{"compound": "rhombohedral HfTa2Nb2Si5", "space_group": "R3m, #160", "method": "r2SCAN", "cell volume V (hexagonal axes, Z = 3) [Å³]": 520.5}
{"compound": "hexagonal Mg3Y3Pt2Al", "space_group": "P-62m, #189", "method": "r2SCAN", "cell volume V [Å³]": 197.9, "number of formula units Z": 1}
{"compound": "rhombohedral K4CdP2", "space_group": "R-3m, #166", "method": "PET-OMat-S (machine-learned potential)", "cell volume V (hexagonal axes, Z = 3) [Å³]": 773.8, "volume per atom [Å³]": 36.85}
{"compound": "rhombohedral mercury", "method": "r2SCAN+rVV10", "cell volume V (hexagonal axes, 3 atoms) [Å³]": 74.73}
{"compound": "orthorhombic TlPb2BiO4", "space_group": "Pmn21, #31", "method": "r2SCAN+rVV10", "cell volume V [Å³]": 311.5, "number of atoms in the cell": 16, "volume per atom [Å³]": 19.47}
{"compound": "HfTiO4", "space_group": "C2/m", "method": "PBEsol", "cell volume V [Å³]": 302.4, "number of atoms in the cell": 24}
{"compound": "tetragonal Nb2CN", "space_group": "P4/mmm, #123", "method": "r2SCAN", "cell volume V (4 atoms) [Å³]": 43.95, "volume per atom [Å³]": 10.99}
{"compound": "triclinic RhPt4Cu5", "space_group": "P-1, #2", "method": "r2SCAN", "cell volume V [Å³]": 134.0, "number of atoms in the cell": 10}
{"compound": "monoclinic C18H10Br2N2O4", "space_group": "P21/c, #14", "method": "r2SCAN+D3(BJ)", "cell volume V (Z = 2) [Å³]": 793.2}
{"compound": "monoclinic chromium tantalate", "space_group": "P2/c, #13", "method": "r2SCAN", "cell volume V [Å³]": 127.9, "number of formula units Z": 2}
{"compound": "Rb2V2Br3Cl3", "space_group": "Pm", "method": "r2SCAN", "remark": "not the ground state; doubtful: two programs disagree under PBEsol", "cell volume V [Å³]": 288.7, "number of formula units Z": 1, "volume per atom [Å³]": 28.87}
{"compound": "γ-copper(I) bromide", "method": "PBEsol+SOC", "cell volume V [Å³]": 174.2, "number of formula units Z": 4}
{"compound": "monoclinic YMo", "space_group": "P21/c, #14", "method": "r2SCAN", "cell volume V [Å³]": 1510, "number of formula units Z": 32}
{"compound": "WRu2Ir", "space_group": "P4/mmm", "method": "r2SCAN", "cell volume V (4 atoms) [Å³]": 56.76}
{"compound": "Li3FeH7", "space_group": "Cm", "method": "r2SCAN", "cell volume V (Z = 2) [Å³]": 149.8}
{"compound": "monoclinic MgHgZn2S4", "space_group": "Pm, #6", "method": "PBEsol", "cell volume V [Å³]": 171.9, "number of formula units Z": 1, "volume per atom [Å³]": 21.48}
{"compound": "NdSc3O8", "space_group": "Cm", "method": "PBEsol+U", "cell volume V [Å³]": 273.3, "number of formula units Z": 2}
{"compound": "C15 ZrV2", "method": "rev-vdW-DF2", "cell volume V [Å³]": 388.8, "number of atoms in the cell": 24, "volume per atom [Å³]": 16.20}
{"compound": "cubic Fe2MnGa", "space_group": "Fm-3m, #225", "method": "revPBE", "cell volume V (Z = 4) [Å³]": 187.4, "volume per atom [Å³]": 11.71}
{"compound": "SmPd2Au3", "space_group": "R3m", "method": "LDA", "cell volume V (hexagonal axes) [Å³]": 320.8, "number of atoms in the cell": 18}
{"compound": "tetragonal AgNi2Sn", "space_group": "P4/mmm, #123", "method": "SCAN+rVV10", "cell volume V [Å³]": 56.56, "number of formula units Z": 1, "volume per atom [Å³]": 14.14}
{"compound": "monoclinic CuInCl4", "space_group": "C2/m, #12", "method": "optB88-vdW", "cell volume V (12 atoms) [Å³]": 283.3}
{"compound": "rhombohedral germanium selenide", "method": "PBEsol", "cell volume V (hexagonal axes, Z = 3) [Å³]": 130.4, "volume per atom [Å³]": 21.73}
{"compound": "Mg2YGa4", "space_group": "C2/c", "method": "PET-OMat-S (machine-learned potential)", "cell volume V (Z = 4) [Å³]": 564.2}